formula	space group	system	method	cell volume per atom [Å^3/atom]
InAl2P2As	I-4m2	-4.5% biaxial strain in the (110) plane	HSE03	21.8